First-principles data

Crystal; Space group; System; Method; Remark; Result
Im-3m Nb (100)/Pm-3m PdCu3 (100); -; -; r2SCAN+rVV10; -; "interface separation energy 3.84 J/m²; minimum interfacial distance 2.52 Å; CPD -1.25 eV"
La4NiAl12; Im-3m; -; DFT (r2SCAN); -; "spectral reflectance R(λ) at 450 nm 64 %; spectral reflectance R(λ) at 550 nm 60 %; spectral reflectance R(λ) at 633 nm 61 %; spectral reflectance R(λ) at 650 nm 61 %"
V6PtSb; #200; -; DFT (r2SCAN); -; electronic DOS at the Fermi energy 0.98 per eV per atom
CoNi8; #139; -; SevenNet-0 (machine-learned potential); -; formation energy per atom 0.0 eV per atom
Sc2CuGa2; #12; -; DFT (r2SCAN); -; "dNN(Cu–Ga) 2.39 Å; dNN(Sc–Ga) 2.84 Å"
KLiNpCl5; #15; -; r2SCAN+rVV10; -; c-axis electron effective mass 46 m₀
F-43m ZnS(110) on P-4m2 Ga2AsP(112) [zincblende (110)], fit 2; -; -; r2SCAN+rVV10 with dielectric-dependent hybrid r2SCAN band edges; not checked against measurements; "valence band offset (film relative to the substrate) -1.61 eV; conduction band offset (film relative to the substrate) 0.50 eV"
ZnAl4O7; #15; -; DFT (r2SCAN); -; "single-axis rms displacement u_rms (Zn, 0 K) 0.042 Å; single-axis rms displacement u_rms (Al, 0 K) 0.044 Å; single-axis rms displacement u_rms (O, 0 K) 0.055 Å"
TiAs; #194; -; DFT (r2SCAN); -; "r2SCAN resistivity of a square wire of width 8 nm at room temperature, including any spin-orbit correction 53.4 micro-ohm cm; Drude momentum relaxation time of electrons at room temperature in r2SCAN, with any spin-orbit coupling correction included 20.1 fs; resistivity due to phonon scattering at 77 K, calculated with Ziman's formula 3.94 micro-ohm cm; unscreened plasma frequency (r2SCAN, spin-orbit corrected where applicable) 2.58 eV; d ln ρe-ph/dT at room temperature (r2SCAN, SOC-corrected where applicable) 0.386 % per K; r2SCAN electrical resistivity anisotropy ratio (max/min, including any SOC correction) 1.39"
SrZn2O3; #31; temperature: 300; Boltzmann equation in r2SCAN; -; "mean κ_lat at room temperature obtained by solving the phonon Boltzmann equation with r2SCAN force constants 6.35 W m-1 K-1; lowest directional κL at room temperature (r2SCAN) 5.49 W m-1 K-1; κph anisotropy (most conductive over least conductive direction) at room temperature in r2SCAN 1.45; average frequency-normalised phonon broadening at room temperature at the r2SCAN level 2.8 %; fraction of the phonon thermal conductivity carried by interband tunneling at room temperature (r2SCAN BTE) 4.27 %"
SrSc2Te4; #62; -; r2SCAN+rVV10; -; "C11 84.6 GPa; C12 28.1 GPa; C13 32.2 GPa; C22 86.0 GPa; C23 33.4 GPa; C33 87.0 GPa"
open-framework Si (Si24); -; -; r2SCAN shifted to the HSE06 gap; -; "calculated absorption threshold measured from the band-gap energy 0.71 eV; photon energy at which the direct absorption coefficient reaches 10 μm⁻¹ 2.80 eV; direct absorption coefficient at 589 nm 0.72 per μm; theoretical maximum power conversion efficiency of a 0.5 μm thick solar cell from direct absorption 13.5 %"
Fm-3m Ag(111) on Pm-3m FeNi3(111); -; -; r2SCAN+rVV10; -; "interface separation energy 2.81 J/m²; minimum interfacial distance 2.51 Å; CPD -0.64 eV"
LaPtTl; P-62m; -; DFT (r2SCAN); -; "dNN(Pt–Tl) 2.87 Å; dNN(La–Pt) 3.14 Å"
Ca2HfZrN4; #10; -; DFT (r2SCAN); -; "single-axis rms displacement u_rms (Ca, 298 K) 0.064 Å; single-axis rms displacement u_rms (Hf, 298 K) 0.058 Å; single-axis rms displacement u_rms (Zr, 298 K) 0.058 Å; single-axis rms displacement u_rms (N, 298 K) 0.065 Å"
Ba2MnP2; #72; -; r2SCAN+rVV10; -; "Mn NQCC (absolute value) 9.29 MHz; highest ν_NQR(Mn) 2.73 MHz; main component Vzz of the EFG tensor at P -0.38 ×10²¹ V/m²; quadrupole asymmetry parameter for phosphorus 0.45"
RaV13O18; #1; -; r2SCAN+U; -; "ρ 5.62 g/cm^3; energy above the convex hull of competing phases -3 meV per atom"
MgIn2GeN4; #121; Mg 2p, reference: magnesium, in space group 194; DFT (r2SCAN); -; "BE relative to the VBM 48.19 eV; core-level ΔEb -1.31 eV; initial-state BE shift -2.86 eV; final-state contribution to the core-level shift 1.55 eV"
Zr3Co2Ir; #65; -; DFT (r2SCAN); -; "λ at the reflectance dip 580 nm; reflectance R(λ_dip) 46 %"
AgZn2GaS4; #39; -; PBEsol+D3(BJ); doubtful: it includes the strain energy of another functional's geometry; energy relative to the ordered I-42m structure 20.80 meV per atom
orthorhombic CrI2; -; -; hybrid DFT (HSE06); -; calculated bandgap 2.5 eV
amorphous Si72Y28 oxynitride with 23% N; -; -; r2SCAN+rVV10; "a learned potential made the glass; this method failed its lab check; its conductivities tend to be low"; "AF thermal conductivity at room temperature 0.801 W m-1 K-1; thermal diffusivity α at room temperature 0.395 mm²/s"
kyanite (Al2SiO5); -; interstitial H; hybrid DFT (HSE06); -; "transition level (+/-) above Ev 4.90 eV; transition level (+/-) below Ec 2.82 eV"
CsCo2PaO6; #63; -; r2SCAN+U; -; electron effective mass m* 15.00 m₀